formula  space group  method  result
cubic Ag₃Cd  #221  MACE-MPA-0 (machine-learned potential)  cell volume 74.80 Å³; number of atoms in the cell 4
monoclinic Sn₇Ge₆PbSi₂  #6  DFT-HSE06  volume of the conventional unit cell 457.4 Å³; number of formula units Z 1
W5Mo2  C2/m  EAM (force field)  unit-cell volume 222.3 Å³; number of formula units Z 2
HfZrTi2Si8  C222  DFT-PBE  cell volume V 369.0 Å³; number of atoms in the cell 24; volume per atom 15.37 Å³